Simulation summary

With r2SCAN, we obtain for TiMoAl6 in P4/mmm a formation energy of -0.40 eV per atom.
Calculations on ordered CaRuGe$_{0.5}$Si$_{0.5}$ in No. 99 with r2SCAN yield an elastic stiffness constant C$_{11}$ of 172 GPa, an elastic stiffness constant C$_{12}$ of 54.6 GPa, an elastic stiffness constant C$_{13}$ of 43.0 GPa, an elastic stiffness constant C$_{33}$ of 76.8 GPa, an elastic stiffness constant C$_{44}$ of 34.3 GPa and an elastic stiffness constant C$_{66}$ of 83.3 GPa.
Calculations on ordered HfIn$_{0.8}$Al$_{0.2}$ in No. 123 with r2SCAN yield a modulus of rigidity (G) of 62.5 GPa, a tensile modulus of 157 GPa, a Poisson's ratio of 0.26, a crystallographic density D$_{x}$ of 11 g cm⁻³, a bulk modulus under hydrostatic loading of 108 GPa and an A$_{U}$ of 0.43.
Calculations on BCrF$_{5}$ in No. 15 with r2SCAN+U yield a T$_{CW}$ of 8.4 K.
Calculations on the point defect $\mathrm{F_{Cl}}$ in Cl$_{6}$RbRu in No. 166 (1 out of 24) with r2SCAN yield an a-axis length of 9.564 Å, a c-axis lattice parameter of 8.413 Å, a mean nearest-neighbor distance d$_{NN}$ of the dopant site of 1.913 Å and a relative change in volume per atom of -0.651 %.
Calculations on holes in low-cristobalite gallium phosphate with HSE06+SOC (remark: The holes are so heavy that they may hop rather than move in bands, which the calculation assumes) yield a Seebeck coefficient at 900 K and a carrier concentration of 1e+18 cm⁻³ of 870 μV K⁻¹, a Seebeck coefficient at 900 K and a carrier concentration of 1e+19 cm⁻³ of 672 μV K⁻¹, a Seebeck coefficient at 900 K and a carrier concentration of 1e+20 cm⁻³ of 474 μV K⁻¹ and a Seebeck coefficient at 900 K and a carrier concentration of 1e+21 cm⁻³ of 275 μV K⁻¹.
With r2SCAN+U, we obtain for Fe$_{4}$Mg$_{3}$O$_{24}$V$_{6}$ in No. 2 a K$_{0}$ of 97 GPa.
With r2SCAN, we obtain for IrNiSi in No. 62 an ε$_{1}$ at 633 nm of -1.4 and an optical dielectric constant (imaginary part, 633 nm) of 25.
Calculations on CuSn$_{2}$Y in No. 129 with r2SCAN (remark: metallic, and in good metals electrons carry most of the heat) yield a B/G of 1.87, a compressional wave velocity of 4.09 km/s, a S-wave velocity V$_{S}$ of 2.28 km/s, a Debye-averaged speed of sound of 2.54 km/s, a θ$_{D}$ of 268 K and an amorphous limit of the lattice thermal conductivity of 0.61 W/(m K).
Calculations on PbS$_{2}$Sn in No. 14 with r2SCAN+rVV10 yield a formation energy of -0.60 eV per atom.
Calculations on the (1 1 4) face of Ir$_{5}$Ru$_{3}$ in No. 119 with RPBE yield a RPBE-calculated nitrogen adsorption energy ΔE_N* of -0.49 eV.
With r2SCAN with HSE06 band edges, we obtain for Cu on AlAs(110) (remark: this method failed a lab check: a barrier's change between two contacts on one III–V crystal; this method failed a lab check: a barrier's change between two nitrides or other such compounds on Si or Ge) an electron barrier height of 0.78 eV and a hole barrier height of 1.21 eV.